Computed values

ZnVO₃F (P2₁/m), p-type transport | HSE06+SOC | peak relaxation-time-normalized power factor at 300 K 42 ×10¹⁰ W/(m K² s) | peak relaxation-time-normalized power factor at 600 K 52 ×10¹⁰ W/(m K² s) | peak relaxation-time-normalized power factor at 900 K 54 ×10¹⁰ W/(m K² s)
La₄IrSn₃ (Pmm2) | r2SCAN | ε2 at 0.5 eV excluding the intraband (Drude) term 44 | ε2 at 0.75 eV excluding the intraband (Drude) term 35 | ε2 at 1 eV excluding the intraband (Drude) term 27 | ε2 at 1.25 eV excluding the intraband (Drude) term 20 | ε2 at 1.5 eV excluding the intraband (Drude) term 17 | ε2 at 2 eV excluding the intraband (Drude) term 16
GeSiC (I4₁md) | HSE12 | computed band gap 0.00 eV
EuWO₄ (I4₁/a) | PBE+U | magnetic moment 1.17 Bohr magnetons per atom
HfCuGe2 (P4/nmm), (100) surface, 9.4 Å film | r2SCAN | mean nearest-neighbour (NN) spacing 2.545 Å | height difference between the highest and lowest nuclei in the film 7.754 Å | minimum interatomic distance 2.329 Å
Sc₂ZrCu₃Al₃ (Amm2) | r2SCAN | single-crystal elastic constant C11 132 GPa | single-crystal elastic constant C12 101 GPa | single-crystal elastic constant C13 103 GPa | single-crystal elastic constant C22 192 GPa | single-crystal elastic constant C23 51.0 GPa | single-crystal elastic constant C33 192 GPa
HfPdMn (I4mm) | LDA | density of states within about 0.4 eV of the Fermi energy 0.748 states/eV per atom | largest on-site spin moment 2.908 μB
Gd₃GaO₆ (Cmc2₁) | r2SCAN | per-axis rms displacement of Gd atoms from equilibrium at 298 K 0.066 Å | per-axis rms displacement of Ga atoms from equilibrium at 298 K 0.068 Å | per-axis rms displacement of O atoms from equilibrium at 298 K 0.079 Å
Zr₃MnIr₂ (Cmmm) | r2SCAN | plasma frequency ωp 4.21 eV | vF,rms 3.78 ×10⁵ m/s | electrical resistivity times electron MFP 11.6 ×10⁻¹⁶ Ω m² | plasma frequency along the direction where it is lowest 4.12 eV | largest principal value of ωp 4.34 eV | ρλ product along the best axis 10.7 ×10⁻¹⁶ Ω m²
La₂ThSi₆CN₁₀ (Cmm2) | r2SCAN | volume per atom 12.7 Å^3/atom
PrOBr (P4/nmm), antisite Br on the O sublattice, in the growth limit that most favours this defect | r²SCAN+rVV10 with HSE06 band edges (remark: further charges may be stable) | formation energy ΔEf with the Fermi level at the center of the bandgap 1.30 eV
AgRhSe₂ (C2/m) | r²SCAN+SOC | r2SCAN Eg w/ SOC 0.28 eV